Calculated properties

With PBEsol+DMFT, we obtain for AlGaCo2Ir2Hf2 (space group P-4m2) an electronic specific heat coefficient of 38.608 mJ/(mol K²).

With r2SCAN, quasi-harmonic to first order, at constant pressure, with the electrons' part, if any, we obtain for Be2GeO4 (space group Pc) a constant-pressure heat capacity Cp at 300 K computed with the r2SCAN functional of 103.6 J/(mol K).

With r²SCAN, we obtain for InAu2Sr5 (space group I4/mcm) an E_hull of 0.0 meV/atom, an atomization energy per atom of 2.89 eV/atom, an electronic density of states at the Fermi level N(EF) of 0.62 per eV per atom, a γ_band of 11.60 mJ/(mol K²), a mass density of 5.58 g cm⁻³ and a formation energy E_f calculated with spin–orbit coupling (SOC) of -0.617 eV/atom.

Calculations on Bi3Au2Pd4 (space group C2/m) with r²SCAN yield an E_hull of 85 meV/atom, an atomization energy per atom of 3.49 eV/atom, an electronic density of states at the Fermi level N(EF) of 0.28 per eV per atom, a γ_band of 6.03 mJ/(mol K²), a mass density of 13.2 g cm⁻³ and a formation energy E_f calculated with spin–orbit coupling (SOC) of -0.089 eV/atom.

Calculations on Al11IrLa (space group C2/m) with r²SCAN yield an E_hull of 42 meV/atom, an atomization energy per atom of 4.23 eV/atom, an electronic density of states at the Fermi level N(EF) of 0.37 per eV per atom, a γ_band of 11.3 mJ/(mol K²), a mass density of 4.68 g cm⁻³ and a formation energy E_f calculated with spin–orbit coupling (SOC) of -0.339 eV/atom.

Calculations on Zr2HfCo2S8 (space group C2/m) with PBEsol+DMFT yield an electronic specific heat coefficient of 19.46 mJ/(mol K²).

With r²SCAN, we obtain for Ag4PtPd (space group Pmmm) an E_hull of 35 meV/atom, an atomization energy per atom of 3.59 eV/atom, an electronic density of states at the Fermi level N(EF) of 0.27 per eV per atom, a γ_band of 3.84 mJ/(mol K²), a mass density of 12.35 g cm⁻³ and a formation energy E_f calculated with spin–orbit coupling (SOC) of -0.032 eV/atom.

Calculations on Al3MnBa (space group Pm-3m) with PBEsol+DMFT yield an electronic specific heat coefficient of 4.685 mJ/(mol K²).